Simulation summary

| Formula | Space group | Functional | Unit cell volume (9 atoms) [Å³] |
|---|---|---|---|
| K2SiH6 | P-3m1 | DFT (PBEsol) | 107.0 |